Simulation summary

Calculations on NiAl14 (P42/mnm) with DFT-r2SCAN yield an unscreened Drude ħω_p of 6.18 eV, an unscreened plasma energy (minimum over polarisation directions) of 6.08 eV, an energy of the lowest-lying plasmon of 16.31 eV, a localised surface plasmon Q factor (−ε1/ε2) for 633 nm light of 1.8, a solar absorptance of an opaque sample of 12 % and a light transmittance τv of a 10 nm layer of 9 %.
Calculations on Rh3GaB (P63/mmc) with DFT-r2SCAN yield an unscreened Drude ħω_p of 4.22 eV, an unscreened plasma energy (minimum over polarisation directions) of 4.01 eV, an energy of the lowest-lying plasmon of 16.64 eV, a localised surface plasmon Q factor (−ε1/ε2) for 633 nm light of 0.18, a solar absorptance of an opaque sample of 40 % and a light transmittance τv of a 10 nm layer of 21 %.
Calculations on La₃Mg₂Pd₃ (#193) with DFT-r2SCAN yield an unscreened Drude ħω_p of 2.50 eV, an energy of the lowest-lying plasmon of 10.99 eV, a localised surface plasmon Q factor (−ε1/ε2) for 633 nm light of 0.27, a solar absorptance of an opaque sample of 40 %, a light transmittance τv of a 10 nm layer of 31 % and an energy width ΔE of the hyperbolic window of 0.00 eV.
Calculations on La3Pt2ZnIn3 (P-62m) with DFT-r2SCAN yield an unscreened Drude ħω_p of 3.00 eV, an unscreened plasma energy (minimum over polarisation directions) of 2.37 eV, an energy of the lowest-lying plasmon of 12.23 eV, a localised surface plasmon Q factor (−ε1/ε2) for 633 nm light of 0.36, a solar absorptance of an opaque sample of 41 % and a light transmittance τv of a 10 nm layer of 27 %.
With DFT-r2SCAN, we obtain for Hf₆RuGa₂ (#189) an unscreened Drude ħω_p of 3.68 eV, an unscreened plasma energy (minimum over polarisation directions) of 2.60 eV, an energy of the lowest-lying plasmon of 18.28 eV, a solar absorptance of an opaque sample of 44 %, a light transmittance τv of a 10 nm layer of 27 % and an energy width ΔE of the hyperbolic window of 0.00 eV.
Calculations on Fe3Si (P63/mmc) with DFT-r2SCAN yield an unscreened Drude ħω_p of 4.76 eV, an unscreened plasma energy (minimum over polarisation directions) of 4.14 eV, an energy of the lowest-lying plasmon of 19.73 eV, a solar absorptance of an opaque sample of 40 %, a light transmittance τv of a 10 nm layer of 19 % and an energy width ΔE of the hyperbolic window of 0.00 eV.
With DFT-r2SCAN, we obtain for CaRhIrAl₂ (#129) an unscreened Drude ħω_p of 4.02 eV, an unscreened plasma energy (minimum over polarisation directions) of 3.04 eV, an energy of the lowest-lying plasmon of 15.38 eV, a localised surface plasmon Q factor (−ε1/ε2) for 633 nm light of 0.20, a solar absorptance of an opaque sample of 39 % and a light transmittance τv of a 10 nm layer of 22 %.
With DFT-r2SCAN, we obtain for ordered Ba₀.₂Ca₀.₈Mg (#123) an unscreened Drude ħω_p of 4.31 eV, an unscreened plasma energy (minimum over polarisation directions) of 3.65 eV, an energy of the lowest-lying plasmon of 9.27 eV, a localised surface plasmon Q factor (−ε1/ε2) for 633 nm light of 0.55, a solar absorptance of an opaque sample of 32 % and a light transmittance τv of a 10 nm layer of 40 %.
With DFT-r2SCAN, we obtain for Sr₂Au₄In₂Al (#139) an unscreened Drude ħω_p of 6.16 eV, an unscreened plasma energy (minimum over polarisation directions) of 5.89 eV, an energy of the lowest-lying plasmon of 10.96 eV, a localised surface plasmon Q factor (−ε1/ε2) for 633 nm light of 1.1, a solar absorptance of an opaque sample of 27 % and a light transmittance τv of a 10 nm layer of 37 %.
With DFT-r2SCAN, we obtain for In₇Sn₂ (#162) an unscreened Drude ħω_p of 9.22 eV, a localised surface plasmon Q factor (−ε1/ε2) for 633 nm light of 2.2, a solar absorptance of an opaque sample of 11 %, a light transmittance τv of a 10 nm layer of 13 % and an interband ε2 averaged over 800–2500 nm of 46.
Calculations on Ba2PdZn6Al (R-3m) with DFT-r2SCAN yield an unscreened Drude ħω_p of 2.91 eV, an energy of the lowest-lying plasmon of 10.45 eV, a localised surface plasmon Q factor (−ε1/ε2) for 633 nm light of 0.41, a solar absorptance of an opaque sample of 37 %, a light transmittance τv of a 10 nm layer of 25 % and an energy width ΔE of the hyperbolic window of 0.00 eV.
With DFT-r2SCAN, we obtain for Y₄ZnN₃ (#194) an unscreened Drude ħω_p of 2.91 eV, an unscreened plasma energy (minimum over polarisation directions) of 1.17 eV, an energy of the lowest-lying plasmon of 12.89 eV, a solar absorptance of an opaque sample of 55 %, a light transmittance τv of a 10 nm layer of 63 % and an energy width ΔE of the hyperbolic window of 0.21 eV.
With DFT-r2SCAN, we obtain for BaCaPd (#11) an unscreened Drude ħω_p of 2.09 eV, an unscreened plasma energy (minimum over polarisation directions) of 1.61 eV, an energy of the lowest-lying plasmon of 8.41 eV, a localised surface plasmon Q factor (−ε1/ε2) for 633 nm light of 0.36, a solar absorptance of an opaque sample of 44 % and a light transmittance τv of a 10 nm layer of 45 %.
With DFT-r2SCAN, we obtain for LaPd₂Bi (#59) an unscreened Drude ħω_p of 2.93 eV, an unscreened plasma energy (minimum over polarisation directions) of 1.98 eV, an energy of the lowest-lying plasmon of 11.62 eV, a localised surface plasmon Q factor (−ε1/ε2) for 633 nm light of 0.07, a solar absorptance of an opaque sample of 49 % and a light transmittance τv of a 10 nm layer of 37 %.
Calculations on BaAu₂Ge₂ (#139) with DFT-r2SCAN yield an unscreened Drude ħω_p of 5.24 eV, an unscreened plasma energy (minimum over polarisation directions) of 5.02 eV, an energy of the lowest-lying plasmon of 11.49 eV, a solar absorptance of an opaque sample of 45 %, a light transmittance τv of a 10 nm layer of 26 % and an energy width ΔE of the hyperbolic window of 0.00 eV.
Calculations on La₂Ir₃AuSi₄ (#115) with DFT-r2SCAN yield an unscreened Drude ħω_p of 4.14 eV, an unscreened plasma energy (minimum over polarisation directions) of 2.02 eV, an energy of the lowest-lying plasmon of 16.14 eV, a localised surface plasmon Q factor (−ε1/ε2) for 633 nm light of 0.30, a solar absorptance of an opaque sample of 42 % and a light transmittance τv of a 10 nm layer of 40 %.
Calculations on ScNiPdGa (#216) with DFT-r2SCAN yield an unscreened Drude ħω_p of 5.61 eV, an energy of the lowest-lying plasmon of 14.05 eV, a localised surface plasmon Q factor (−ε1/ε2) for 633 nm light of 0.29, a solar absorptance of an opaque sample of 41 %, a light transmittance τv of a 10 nm layer of 39 % and an interband ε2 averaged over 800–2500 nm of 23.
Calculations on Ca₂Rh₂AsP (#26) with DFT-r2SCAN yield an unscreened Drude ħω_p of 3.05 eV, an unscreened plasma energy (minimum over polarisation directions) of 1.83 eV, an energy of the lowest-lying plasmon of 16.08 eV, a solar absorptance of an opaque sample of 54 %, a light transmittance τv of a 10 nm layer of 30 % and an energy width ΔE of the hyperbolic window of 0.07 eV.
With DFT-r2SCAN, we obtain for HfFe₂P₂ (#164) an unscreened Drude ħω_p of 2.74 eV, an energy of the lowest-lying plasmon of 8.31 eV, a solar absorptance of an opaque sample of 48 %, a light transmittance τv of a 10 nm layer of 32 % and an interband ε2 averaged over 800–2500 nm of 33.
With DFT-r2SCAN, we obtain for Zr₂Ni₂In (#127) an unscreened Drude ħω_p of 3.59 eV, an unscreened plasma energy (minimum over polarisation directions) of 2.42 eV, an energy of the lowest-lying plasmon of 15.30 eV, a solar absorptance of an opaque sample of 43 %, a light transmittance τv of a 10 nm layer of 20 % and an energy width ΔE of the hyperbolic window of 0.00 eV.
With DFT-r2SCAN, we obtain for Ca2MgAg4Ga3 (P-4m2) an unscreened Drude ħω_p of 5.82 eV, an unscreened plasma energy (minimum over polarisation directions) of 5.37 eV, an energy of the lowest-lying plasmon of 10.91 eV, a localised surface plasmon Q factor (−ε1/ε2) for 633 nm light of 1.8, a solar absorptance of an opaque sample of 23 % and a light transmittance τv of a 10 nm layer of 43 %.
Calculations on Mg₂PdPt (#65) with DFT-r2SCAN yield an unscreened Drude ħω_p of 6.80 eV, an unscreened plasma energy (minimum over polarisation directions) of 6.11 eV, an energy of the lowest-lying plasmon of 15.55 eV, a localised surface plasmon Q factor (−ε1/ε2) for 633 nm light of 0.74, a solar absorptance of an opaque sample of 29 % and a light transmittance τv of a 10 nm layer of 31 %.
Calculations on Sr2GaSbP (P21/m) with r²SCAN+rVV10 yield an unscreened Drude ħω_p of 2.19 eV, an unscreened plasma energy (minimum over polarisation directions) of 0.71 eV, an energy of the lowest-lying plasmon of 12.48 eV, a solar absorptance of an opaque sample of 67 %, a light transmittance τv of a 10 nm layer of 50 % and an energy width ΔE of the hyperbolic window of 0.36 eV.
Calculations on SrY₆Te₈ (#225) with r²SCAN+rVV10 yield an unscreened Drude ħω_p of 3.90 eV, an energy of the lowest-lying plasmon of 15.42 eV, a solar absorptance of an opaque sample of 62 %, a light transmittance τv of a 10 nm layer of 79 % and an interband ε2 averaged over 800–2500 nm of 3.1.